## NiCrTe<sub>2</sub> (space group P-3m1, #164)
SevenNet-l3i5 (machine-learned potential) results
unit cell volume: 81.73 Å³
number of formula units Z: 1

## MnP-type palladium monogermanide (space group Pnma, #62)
r2SCAN+D3(BJ)-ATM results
unit-cell volume: 127.7 Å³
number of atoms in the cell: 8

## ZnCu<sub>2</sub>Zr (space group Fm-3m, #225)
PET-MAD-S 1.6 (machine-learned potential) results
volume of the conventional unit cell: 233.6 Å³
number of formula units Z: 4
volume per atom: 14.60 Å³

## KNbO<sub>4</sub>H<sub>2</sub> (space group Ama2, #40)
r2SCAN meta-GGA results
volume of the conventional unit cell: 349.8 Å³
number of formula units Z: 4
volume per atom: 10.93 Å³

## Cs<sub>2</sub>BrCl<sub>5</sub> (space group P2<sub>1</sub>/m, #11)
HSE06 hybrid DFT results
volume of the unit cell: 595.7 Å³
number of formula units Z: 2

## AgAl3 (space group P21/m)
DFT (PBEsol) results
unit-cell volume: 129.8 Å³
number of formula units Z: 2

## α-tin monoxide (space group P4/nmm, #129)
PET-OMATPES (a learned potential that was trained on r2SCAN), at its own relaxed structure and not DFT's results
volume of the conventional unit cell (4 atoms): 70.80 Å³

## Mg<sub>3</sub>La<sub>4</sub>O<sub>9</sub> (space group Cmc2<sub>1</sub>, #36)
HSE06 hybrid DFT results
unit cell volume: 872.3 Å³
number of atoms in the cell: 64
volume per atom: 13.63 Å³

## Al<sub>4</sub>CoSi (space group I4/mcm, #140)
r2SCAN meta-GGA results
unit-cell volume: 351.8 Å³
number of formula units Z: 4
volume per atom: 14.66 Å³

## ScInSe3 (space group I-4m2)
DFT (PBEsol) results
unit cell volume: 258.1 Å³
number of formula units Z: 2

## α-titanium
DFT (PBE) results
unit cell volume: 34.82 Å³
number of atoms in the cell: 2

## AlZnRh<sub>4</sub>Fe<sub>2</sub> (space group P4/mmm, #123)
r2SCAN meta-GGA results
volume of the conventional unit cell: 106.1 Å³
number of formula units Z: 1

## GaAgS<sub>2</sub>O<sub>8</sub> (space group C2/m, #12)
r2SCAN meta-GGA results
cell volume: 295.3 Å³
number of formula units Z: 2
volume per atom: 12.30 Å³

## rock-salt BaS (space group Fm-3m)
SCAN results
conventional cell volume: 264.2 Å³
number of atoms in the cell: 8
volume per atom: 33.02 Å³

## InNaTe<sub>2</sub> (space group Ibam, #72)
r2SCAN+rVV10 results
cell volume: 495.2 Å³
number of atoms in the cell: 16
volume per atom: 30.95 Å³

## Fe<sub>4</sub>N<sub>3</sub> (space group P-43m, #215)
r2SCAN meta-GGA results
unit cell volume (7 atoms): 75.88 Å³